{"formula": "NaPdH2", "sg": "R-3m", "xc": "r2SCAN meta-GGA", "conventional cell volume (hexagonal axes) [Å³]": 135.6, "number of formula units Z": 3, "volume per atom [Å³]": 11.30}
{"formula": "CsI", "sg": "Fm-3m", "xc": "DFT (PBEsol)", "conventional cell volume [Å³]": 447.3, "number of atoms in the cell": 8, "volume per atom [Å³]": 55.91}
{"formula": "La4ThO5Te3", "sg": "P4/nmm", "xc": "r2SCAN meta-GGA", "conventional cell volume (Z = 2) [Å³]": 582.4, "volume per atom [Å³]": 22.40}
{"formula": "LaPd2Sn2", "sg": "P4/nmm", "xc": "r2SCAN meta-GGA", "conventional cell volume [Å³]": 227.7, "number of atoms in the cell": 10}
{"formula": "Sr8RuPt3", "sg": "Pm-3m", "xc": "HISS", "conventional cell volume [Å³]": 403.8, "number of atoms in the cell": 12, "volume per atom [Å³]": 33.65}
{"formula": "Ti5SiO12", "sg": "P1", "xc": "rigid-ion Morse (force field)", "conventional cell volume (Z = 1) [Å³]": 284.2}
{"formula": "TiVGeSi3", "sg": "C2", "xc": "MACE-MPA-0 (machine-learned potential)", "conventional cell volume (Z = 2) [Å³]": 165.3}
{"formula": "Sc4AlN5", "sg": "R-3m", "xc": "DFT (PBE)", "conventional cell volume (hexagonal axes, 30 atoms) [Å³]": 327.7}
{"formula": "Co2Fe3Sn(PO4)6", "sg": "P1", "xc": "r2SCAN+U", "conventional cell volume [Å³]": 437.8, "number of atoms in the cell": 36}
{"formula": "MgCuSb", "sg": "P63/mmc", "xc": "DFT (PBEsol)", "conventional cell volume (Z = 2) [Å³]": 120.1, "volume per atom [Å³]": 20.02}
{"formula": "Pb3ZrS2", "sg": "P-3m1", "xc": "r2SCAN meta-GGA", "conventional cell volume [Å³]": 161.2, "number of atoms in the cell": 6}
{"formula": "Sr3Zn2O4I2", "sg": "I4/mmm", "xc": "r2SCAN+rVV10", "conventional cell volume (Z = 2) [Å³]": 433.6}
{"formula": "Ba3Te4O11", "sg": "P-1", "xc": "r2SCAN+rVV10", "conventional cell volume [Å³]": 650.9, "number of formula units Z": 2, "volume per atom [Å³]": 18.08}
{"formula": "NiCoGe", "sg": "I4mm", "xc": "r2SCAN meta-GGA", "remark": "doubtful", "conventional cell volume (6 atoms) [Å³]": 69.67}
{"formula": "Sc2WO5", "sg": "P42/m", "xc": "r2SCAN meta-GGA", "conventional cell volume (32 atoms) [Å³]": 373.1}
{"formula": "Pd2Cu5Ag2", "sg": "C2/m", "xc": "r2SCAN meta-GGA", "conventional cell volume (Z = 2) [Å³]": 243.5, "volume per atom [Å³]": 13.53}
{"formula": "PdGa2", "sg": "I4/mcm", "xc": "HSE12s", "conventional cell volume [Å³]": 198.0, "number of atoms in the cell": 12, "volume per atom [Å³]": 16.50}
{"formula": "SrRh3B2", "sg": "P6/mmm", "xc": "r2SCAN meta-GGA", "conventional cell volume (Z = 1) [Å³]": 81.06, "volume per atom [Å³]": 13.51}
{"formula": "CaRuO4", "sg": "P-1", "xc": "HSE06 hybrid DFT", "conventional cell volume (12 atoms) [Å³]": 155.8}
{"formula": "NiSn4", "sg": "P3121", "xc": "r2SCAN+rVV10", "conventional cell volume [Å³]": 338.0, "number of atoms in the cell": 15, "volume per atom [Å³]": 22.54}
{"formula": "Zr2Ir2BiSb", "sg": "P-4m2", "xc": "optB88-vdW", "conventional cell volume (Z = 1) [Å³]": 134.2, "volume per atom [Å³]": 22.37}
{"formula": "LuZn4", "sg": "I4/mmm", "xc": "r2SCAN+rVV10", "conventional cell volume (10 atoms) [Å³]": 162.8, "volume per atom [Å³]": 16.28}
{"formula": "ordered Ga0.2Al0.8As", "sg": "Cm", "xc": "r2SCAN meta-GGA", "conventional cell volume [Å³]": 457.0, "number of atoms in the cell": 20}
{"formula": "chalcopyrite LiInTe2", "xc": "PET-OMat-S (machine-learned potential)", "conventional cell volume (Z = 4) [Å³]": 546.2}